[rVV10] KSnBrI2 (space group No. 11): unit cell volume (Z = 2) = 375.8 Å³
[DFT (PBEsol)] Ba2SrCaTi4O12 (space group No. 139): unit-cell volume = 485.0 Å³, number of atoms in the cell = 40
[r²SCAN+rVV10] Au2(SO4)3 (space group P-1): unit-cell volume = 610.6 Å³, number of formula units Z = 2
[r2SCAN meta-GGA] MnCu3Sb2 (space group P4mm): unit cell volume (Z = 1) = 102.7 Å³
[SevenNet-0 (machine-learned potential)] YAlO3 (space group No. 74): unit cell volume = 208.8 Å³, number of atoms in the cell = 20, volume per atom = 10.44 Å³
[r2SCAN meta-GGA] Ca2Zn3Sn6 (space group No. 63): volume of the conventional unit cell = 1083 Å³, number of formula units Z = 4, volume per atom = 24.61 Å³
[DFT (PBEsol)] K2Li2HfTiN4 (space group I-42m): volume of the conventional unit cell = 319.8 Å³, number of formula units Z = 2
[DFT (PBEsol)] CoCu3 (space group No. 47): conventional cell volume (4 atoms) = 44.72 Å³